crystal & space group & method & remark & result \\
\hline
lautite (CuAsS) & - & HSE06 with spin–orbit coupling & - & intrinsic carrier concentration n$_i$ at T = 300 K 1.7e+14 cm⁻³; intrinsic carrier concentration n$_i$ at T = 600 K 1.7e+17 cm⁻³; intrinsic carrier concentration n$_i$ at T = 900 K 2.5e+18 cm⁻³ \\
Cd$_5$ZnO$_6$ & C2/m, #12 & HSE06 with spin–orbit coupling & - & intrinsic carrier concentration n$_i$ at T = 600 K 3.7e+15 cm⁻³; intrinsic carrier concentration n$_i$ at T = 900 K 1.9e+17 cm⁻³ \\
YbB6 & Pm-3m & r2SCAN with spin–orbit coupling & The undoped crystal's own electrons and holes change the coefficient by 10 μV/K or more up to 10²¹ per cm³ at 300 K, up to 10²¹ at 600 K and up to 10²¹ at 900 K, and the second set's often at heavier doping and lower temperature too. Those values, of which some even have their sign reversed, hang on the gap, and on giving electrons and holes the same relaxation time. r2SCAN usually makes a gap too narrow; The holes are so heavy that they may hop rather than move in bands, which the calculation assumes & intrinsic carrier concentration n$_i$ at T = 300 K 7.4e+20 cm⁻³; intrinsic carrier concentration n$_i$ at T = 600 K 1.6e+21 cm⁻³; intrinsic carrier concentration n$_i$ at T = 900 K 2.3e+21 cm⁻³ \\
CuGeAsS & R3m, #160 & r2SCAN with spin–orbit coupling & The undoped crystal's own electrons and holes change the coefficient by 10 μV/K or more up to 10²⁰ per cm³ at 300 K, up to 10²⁰ at 600 K and up to 10²¹ at 900 K, and the second set's often at heavier doping and lower temperature too. Those values, of which some even have their sign reversed, hang on the overlap, and on giving electrons and holes the same relaxation time. r2SCAN can close a real gap. HSE06 gives these bands a gap of 0.40 eV & intrinsic carrier concentration n$_i$ at T = 300 K 2.7e+19 cm⁻³; intrinsic carrier concentration n$_i$ at T = 600 K 6.5e+19 cm⁻³; intrinsic carrier concentration n$_i$ at T = 900 K 1.2e+20 cm⁻³ \\
LaTe$_3$ (lanthanum tritelluride) & Cmcm, #63 & r2SCAN with spin–orbit coupling & The undoped crystal's own electrons and holes change the coefficient by 10 μV/K or more up to 10²¹ per cm³ at 300 K, up to 10²¹ at 600 K and up to 10²¹ at 900 K, and the second set's often at heavier doping and lower temperature too. Those values, of which some even have their sign reversed, hang on the overlap, and on giving electrons and holes the same relaxation time. r2SCAN can close a real gap. HSE06 gives these bands no gap & intrinsic carrier concentration n$_i$ at T = 300 K 4.1e+21 cm⁻³; intrinsic carrier concentration n$_i$ at T = 600 K 4.1e+21 cm⁻³; intrinsic carrier concentration n$_i$ at T = 900 K 4.1e+21 cm⁻³ \\
CaAu$_2$GeSe$_4$ & I222, #23 & HSE06 with spin–orbit coupling & - & intrinsic carrier concentration n$_i$ at T = 900 K 3.4e+15 cm⁻³ \\
Tl$_3$SbS$_3$ & R3m, #160 & HSE06 with spin–orbit coupling & - & intrinsic carrier concentration n$_i$ at T = 900 K 7.6e+15 cm⁻³ \\
tetradymite-type Bi2Te2Se & R-3m & HSE06 with spin–orbit coupling & - & intrinsic carrier concentration n$_i$ at T = 300 K 8.1e+16 cm⁻³; intrinsic carrier concentration n$_i$ at T = 600 K 3e+18 cm⁻³; intrinsic carrier concentration n$_i$ at T = 900 K 1.3e+19 cm⁻³ \\
MoCr$_2$Si$_6$ & C222, #21 & r2SCAN with spin–orbit coupling & The undoped crystal's own electrons and holes change the coefficient by 10 μV/K or more up to 10¹⁹ per cm³ at 600 K and up to 10²⁰ at 900 K, and the second set's often at heavier doping and lower temperature too. Those values hang on the gap, and on giving electrons and holes the same relaxation time. HSE06 gives these bands a gap of 1.10 eV & intrinsic carrier concentration n$_i$ at T = 300 K 1.1e+16 cm⁻³; intrinsic carrier concentration n$_i$ at T = 600 K 2.6e+18 cm⁻³; intrinsic carrier concentration n$_i$ at T = 900 K 2.7e+19 cm⁻³ \\
In2GeTe4 & I-42m & HSE06 with spin–orbit coupling & - & intrinsic carrier concentration n$_i$ at T = 300 K 5.7e+16 cm⁻³; intrinsic carrier concentration n$_i$ at T = 600 K 3.1e+18 cm⁻³; intrinsic carrier concentration n$_i$ at T = 900 K 1.6e+19 cm⁻³ \\
AgCu$_2$NbSe$_4$ & P$\bar{4}$2m, #111 & r2SCAN with spin–orbit coupling & - & intrinsic carrier concentration n$_i$ at T = 900 K 3.1e+16 cm⁻³ \\
AgCd$_2$GaO$_4$ & I$\bar{4}$2m, #121 & r2SCAN with spin–orbit coupling & The undoped crystal's own electrons and holes change the coefficient by 10 μV/K or more up to 10²⁰ per cm³ at 300 K, up to 10²¹ at 600 K and up to 10²¹ at 900 K, and the second set's often at heavier doping and lower temperature too. Those values, of which some even have their sign reversed, hang on the overlap, and on giving electrons and holes the same relaxation time. r2SCAN can close a real gap. HSE06 gives these bands a gap of 1.07 eV & intrinsic carrier concentration n$_i$ at T = 300 K 1.1e+19 cm⁻³; intrinsic carrier concentration n$_i$ at T = 600 K 3.4e+19 cm⁻³; intrinsic carrier concentration n$_i$ at T = 900 K 6.9e+19 cm⁻³ \\